| Formula | Space group | Functional | Result |
|---|---|---|---|
| Sn3CuAu2 | R-3c | r2SCAN | unit cell volume (hexagonal axes) 778.6 Å³; number of atoms in the cell 36 |
| tetragonal AlGaN₂ | I4̄2d | CHGNet 0.3.0+D3(BJ) (machine-learned potential) | conventional cell volume 175.4 Å³; number of formula units Z 4 |
| BaCa3SbTe2Cl | Immm | PET-MAD-S 1.6 (machine-learned potential) | cell volume V 554.0 Å³; number of formula units Z 2; volume per atom 34.63 Å³ |
| ScCo2BSi | I4mm | PBEsol | volume of the unit cell (10 atoms) 114.3 Å³; volume per atom 11.43 Å³ |
| Ba2NiLi | R3m | vdW-DF-C09 | cell volume V (hexagonal axes, 12 atoms) 380.3 Å³; volume per atom 31.69 Å³ |
| orthorhombic silicon(IV) selenide | - | PET-OMat-S+D3(BJ) (machine-learned potential) | volume of the conventional unit cell (12 atoms) 324.9 Å³ |
| CsGaS₂-mC16 | C2/c | PBE+D3 | volume of the unit cell (Z = 4) 513.9 Å³ |
| Zn2STe | I-42d | MACE-MPA-0 (machine-learned potential) | cell volume V 391.9 Å³; number of formula units Z 4 |
| trigonal Ag₂CuIn | P3m1 | SCAN | volume of the unit cell (4 atoms) 68.47 Å³; volume per atom 17.12 Å³ |
| tetragonal AlHf₂Ti | P4/mmm | MACE-MPA-0 (machine-learned potential) | cell volume 77.39 Å³; number of formula units Z 1 |
| tetragonal Rh₂SnTa | I4/mmm | PBEsol | volume of the conventional unit cell 126.6 Å³; number of formula units Z 2; volume per atom 15.82 Å³ |
| cubic AlInNa₂ | F4̄3m | PBEsol | volume of the unit cell (16 atoms) 358.1 Å³ |
| rhombohedral potassium lutetium sulfide | R3̄m | HSE06 | volume of the unit cell (hexagonal axes, 12 atoms) 299.5 Å³; volume per atom 24.96 Å³ |
| tetragonal Co₂Ga₂HfIr₂Mn | P4̄m2 | LDA | cell volume 104.8 Å³; number of atoms in the cell 8; volume per atom 13.10 Å³ |
| hexagonal AgBiCd | P6₃mc | rev-vdW-DF2 | volume of the conventional unit cell 160.0 Å³; number of formula units Z 2; volume per atom 26.67 Å³ |
| rhombohedral MnN₅V₄ | R3m | r2SCAN | cell volume (hexagonal axes, Z = 6) 510.6 Å³ |
| hexagonal BSiSnTi₆ | P6̄ | PBEsol | cell volume 137.7 Å³; number of formula units Z 1; volume per atom 15.30 Å³ |
| Pd2Se3S | P21 | optB88-vdW | unit cell volume 261.0 Å³; number of atoms in the cell 12 |
| tetragonal AlNTiY₂ | P4/mmm | r2SCAN | unit-cell volume (5 atoms) 97.00 Å³; volume per atom 19.40 Å³ |
| triclinic Bi₁₁In₂₀NbSe₄₈ | P1 | r2SCAN+rVV10 | cell volume 2257 Å³; number of formula units Z 1 |
| Mg4CuS5 | Immm | PBEsol | cell volume V 334.2 Å³; number of formula units Z 2; volume per atom 16.71 Å³ |
| MgNbO3 | R32 | r2SCAN | cell volume (hexagonal axes) 327.9 Å³; number of formula units Z 6 |
| rhombohedral BaCl₂F₂Zn | R3̄m | PBEsol | conventional cell volume (hexagonal axes) 413.7 Å³; number of formula units Z 3 |
| monoclinic Cd₄SSeTe₂ | Pm | PBEsol | unit cell volume 246.3 Å³; number of formula units Z 1 |
| orthorhombic BiLa₂O₄Te₂Y | Amm2 | PBEsol | cell volume 407.9 Å³; number of atoms in the cell 20 |
| rhombohedral AlLa₂O₆Sc | R3̄ | PBEsol | conventional cell volume (hexagonal axes) 357.1 Å³; number of atoms in the cell 30; volume per atom 11.90 Å³ |
| rhombohedral Sn₄Ti₆Y | R3̄m | r2SCAN | unit cell volume (hexagonal axes) 656.9 Å³; number of formula units Z 3 |
| cubic GaH₆Na₂Rh | Fm3̄m | r2SCAN | unit cell volume 393.6 Å³; number of formula units Z 4 |
| rhombohedral AsB₅P₃Sb | R3m | PBEsol | volume of the conventional unit cell (hexagonal axes, 30 atoms) 394.4 Å³; volume per atom 13.15 Å³ |
| monoclinic samarium(III) oxide | C2/m | HSE06+D3 | unit cell volume 434.7 Å³; number of formula units Z 6; volume per atom 14.49 Å³ |
| trigonal Al₂AsInP₂ | P3m1 | MS2 | cell volume V 137.0 Å³; number of formula units Z 1 |
| monoclinic Cs₂H₅Na₃ | C2/m | PBEsol | unit cell volume 397.6 Å³; number of formula units Z 2; volume per atom 19.88 Å³ |